DFT results

orthorhombic LaGaO3 (Pnma, No. 62), -1.5% biaxial strain in the (001) plane by r²SCAN → static dielectric constant κ 26; vs experiment: unstrained LaGaO3 (perovskite, Pnma): static permittivity = 25 (298 K)
Mn2GeO4, thin film exposing the (010) face, about 14 Å thick, with Mg for the outermost Mn by PBEsol+DMFT → largest long-lived d-shell local moment in the paramagnetic state 4.835 μ_B, instantaneous d-shell moment (maximum over sites) 4.852 μ_B
full-Heusler Li2TlBi by r²SCAN → formation energy -0.4 eV atom⁻¹
intermetallic PdCu4Ga (P-3m1, No. 164) by r²SCAN → avg. Bader charge (Pd) -0.50 e, avg. Bader charge (Cu) 0.03 e, avg. Bader charge (Ga) 0.36 e
magnesium protactinium plutonium oxide MgPaPuO6 (P-31c, No. 163) by r2SCAN shifted to the HSE06 gap → index of refraction at 589 nm for light polarized perpendicular to the c-axis 2.23, refractive index along the c axis at 589 nm 2.19
ruthenium palladium phosphide Ru6PdP4 (P-6m2, No. 187) by r²SCAN → bare intraband plasma frequency ħω_p 2.36 eV, minimum Drude plasma frequency over polarization directions 2.16 eV, lowest plasmon frequency 22.89 eV, total solar absorptance of an opaque surface 43 %, visible light transmittance of a 10 nm film 21 %, width of the photon-energy range with hyperbolic dispersion 0.00 eV
Bi2Se3 on SnSe2 by r2SCAN+rVV10 → E_bind 13.23 meV Å⁻², interface spacing 3.457 Å
Zr6C2O (Pnnm) by r²SCAN → formation energy -1.1 eV atom⁻¹
lithium indium chromium fluoride LiIn2CrF6 (Fm-3m, No. 225) by HSE → computed smallest direct gap 3.20 eV
intermetallic Ca2Ag3AlSn4 (P-4m2, No. 115) by r²SCAN → avg. Bader charge (Ca) 1.44 e, avg. Bader charge (Ag) -0.59 e, avg. Bader charge (Al) 1.16 e, avg. Bader charge (Sn) -0.57 e
monoclinic ZrO2 by r²SCAN → 11 component of the elastic stiffness tensor in Voigt notation 320 GPa, 12 component of the elastic stiffness tensor in Voigt notation 175 GPa, 13 component of the elastic stiffness tensor in Voigt notation 88.5 GPa, 22 component of the elastic stiffness tensor in Voigt notation 397 GPa, 23 component of the elastic stiffness tensor in Voigt notation 165 GPa, 33 component of the elastic stiffness tensor in Voigt notation 250 GPa
barium gold gallium silicide Ba2Au3Ga4Si (P-4m2, No. 115) by r²SCAN → electric field gradient (EFG) Vzz at barium nuclei 3.50 ×10²¹ V/m², asymmetry parameter of the electric field gradient at Ba 0.94, size of the Ba NMR quadrupolar coupling CQ 20.0 MHz, highest zero-field quadrupole resonance frequency of the Ba nuclei 11.4 MHz, electric field gradient (EFG) Vzz at silicon nuclei -4.47 ×10²¹ V/m², asymmetry parameter of the electric field gradient at Si 0.00
strontium iridium germanide Sr2Ir5Ge4 (Fmmm, No. 69) by r²SCAN → ħω_p 4.01 eV, root-mean-square Fermi velocity 5.65 ×10⁵ m/s, resistivity–mean free path product (ρλ) 19.7 ×10⁻¹⁶ Ω m², minimum plasma energy ħω_p 1.80 eV, ωp,max 6.12 eV, resistivity–mean free path product along the best axis 9.67 ×10⁻¹⁶ Ω m²
La2Cu2O2TeSe (P4mm, No. 99), hole carriers by HSE06 with spin–orbit coupling → Seebeck coefficient α for a doping density of 1e+18/cm³ at room temperature 440 uV/K, Seebeck coefficient α for a doping density of 1e+19/cm³ at room temperature 250 uV/K, Seebeck coefficient α for a doping density of 1e+20/cm³ at room temperature 105 uV/K, Seebeck coefficient α for a doping density of 1e+21/cm³ at room temperature 40 uV/K
BaSr2Ga2Al3 (P63/mmc) by r²SCAN → size of the Sr NMR quadrupolar coupling CQ 0.537 MHz, highest zero-field quadrupole resonance frequency of the Sr nuclei 0.090 MHz, electric field gradient (EFG) Vzz at gallium nuclei -3.12 ×10²¹ V/m², asymmetry parameter of the electric field gradient at Ga 0.00, size of the Ga NMR quadrupolar coupling CQ 12.9 MHz, highest zero-field quadrupole resonance frequency of the Ga nuclei 6.44 MHz
CuZn2AlSe4 (I-42m) by r²SCAN (remark: signs depend on the cell's orientation) → piezoelectric coefficient e14 -0.05 C m⁻², piezoelectric coefficient e36 -0.02 C m⁻²